Crystal  Symmetry  Case  Functional  Remark  Result  experiment
Ag1 Hf6 Sb2  -  thin film exposing the (101̄0) face, ≈13-Å-thick layer with the outermost Hf substituted by Ti, indices in the ordered crystal's lattice basis  PBEsol  -  mean distance to the nearest neighbour 2.813 Å; height between the outermost atoms 11.16 Å; distance from a replaced site to the nearest atom of the rest of the film 2.852 Å  -
C₁₁H₁₇F₃N₂O₂  P1̄  -  r²SCAN+rVV10  -  distance to the next valence band 0.16 eV  -
Ga1 Pd4 Sn3 Sr2  P4̄m2  -  r2SCAN  -  Poisson ratio 0.40; density 7.57 g/cm³; hydrostatic bulk modulus 81.2 GPa; bulk over shear modulus 4.54  -
YScNi2SnTe  P-4m2  temperature: 300  Boltzmann equation in PET-MAD, on a structure that the potential relaxed and DFT didn't  -  mean lattice thermal conductivity at 300 K by the Boltzmann equation in a learned potential 2.45 W/(m K); lattice thermal conductivity in its best direction at 300 K by the Boltzmann equation in a learned potential 2.63 W/(m K); lattice thermal conductivity in its worst direction at 300 K by the Boltzmann equation in a learned potential 2.09 W/(m K); ratio of the best direction's lattice thermal conductivity to the worst's at 300 K by the Boltzmann equation in a learned potential 1.26; mean lattice thermal conductivity with one isotope of each element at 300 K by the Boltzmann equation in a learned potential 2.48 W/(m K); mean width of the phonons, as a share of their frequency, at 300 K by the Boltzmann equation in a learned potential 2.25 %  -
Mg2 Sn2 Sr1  I4/mmm  -1.2% [110] uniaxial strain  HSE06  -  density of states within about 0.2 eV of the Fermi level 0.248 states/eV per atom; energy relative to the unstrained cell 0.635 meV/atom; uniaxial stress, positive in tension -0.589 GPa  -
C₄H₉NOS₂  P1̄  -  r²SCAN+rVV10  -  electrons per atom (filled shells, C 2p) 2.9; band centre from the valence band top (filled shells, C 2p) -5.43 eV; electrons per atom (filled shells, H 1s) 0.6; band centre from the valence band top (filled shells, H 1s) -5.59 eV; electrons per atom (filled shells, O 2p) 4.5; band centre from the valence band top (filled shells, O 2p) -4.03 eV  -
cubic perovskite strontium titanium trioxide  -  -  BEEF-vdW  -  elastic constant C33 301 GPa; elastic constant C44 111 GPa; elastic constant C66 111 GPa  C44 124 GPa (cubic perovskite, 298 K)
Ru (0001) [P6₃/mmc]/WC (101̄0) [P6̄m2] stack, coincidence cell 3  -  -  r²SCAN+rVV10  -  work of separation 5.54 J/m²; shortest distance across 1.99 Å; contact potential -0.526 eV  -
TiN/SiGe (100) Schottky junction  -  -  r2SCAN  -  interface energy 1.70 J/m²  -
Cd1 Cs4 F12 Ni3  R3̄m  -  r²SCAN+U  -  net moment 0.00 μB per atom  -
As2 P1 S3 Sc6  C2/m  -  r2SCAN  -  mean Bader charge (Sc) 1.67 e; mean Bader charge (As) -1.76 e; mean Bader charge (P) -1.90 e; mean Bader charge (S) -1.54 e  -
CdC₄N₂H₄Cl₂  C2/m  vacancy on the C sublattice, μ_i fixed by the host's decomposition phases  r²SCAN+rVV10 with HSE06 band edges  -  formation energy with Fermi level in mid gap 2.40 eV  -
RhSbTe  P213  -  r2SCAN  -  energy above hull 0.0 meV/atom; cohesive energy 3.97 eV/atom; density 8.73 g/cm³; formation energy with spin-orbit coupling -0.546 eV/atom  RhSbTe (pyrite type): density 8.96 g/cm³ (298 K, X-ray density)
ZnS (110) [F4̄3m]/SrTiO₃ (110) [Pm3̄m] stack  -  -  r²SCAN+rVV10  -  work of separation 1.10 J/m²; shortest distance across 2.01 Å; interface dipole 1.58 eV  -
Rh3 Ru3 Ta2  Pmmm  -  r2SCAN  -  permittivity at 633 nm (ε1) 8.3; permittivity at 633 nm (ε2) 29  -
junction between SiGe (Ge fraction 0.0625) and Si₀.₅Ge₀.₄₃₇₅Sn₀.₀₆₂₅ grown on Si(001)  -  -  HSE06 + SOC  -  electron barrier from the first layer into the second 0.115 eV; hole barrier from the first layer into the second -0.593 eV; calculated first layer's gap 1.073 eV; calculated second layer's gap 0.596 eV  -
Ir1 Nb2 Si2  P4/mbm  -  r2SCAN  -  interband ε2 (0.5 eV) 44; interband ε2 (0.75 eV) 37; interband ε2 (1 eV) 30; interband ε2 (1.25 eV) 14; interband ε2 (1.5 eV) 17; interband ε2 (2 eV) 21  -
1T-stannic selenide  -  Se interstitial  r²SCAN+rVV10 with HSE06 band edges  -  zero phonon line (hole capture at charge +1) 0.81 eV; relaxation energy (hole capture at charge +1) 0.86 eV  -
Br3 Cl1 H2 Sc2  P3m1  -  r²SCAN + SOC  -  valence spin splitting 17 meV; valence spin splitting coefficient α 0.13 eV Å; conduction spin splitting 10 meV  -
B2 Ga1 N2 P1  I4̄m2  -  PBEsol  -  bulk modulus 214 GPa  -
Ca2 Mo1 O6 Y1  P2₁/c  -  r²SCAN+U  -  energy above hull 30 meV/atom; density 4.63 g/cm³  -
Cs3 I4 K1  Cmmm  -  PBEsol  -  bulk modulus 10 GPa  -
Co₂MnSn (111) [Fm3̄m]/GaS (0001) [P6₃/mmc] stack  -  -  r²SCAN+rVV10  this method failed a lab check: work of separation  work of separation 0.902 J/m²  -
Cu2 Eu1 F8 Na1  I422  T/K = 300  r2SCAN  -  frequency below which heat is carried (50%) 49 cm-1; frequency below which heat is carried (90%) 144 cm-1  -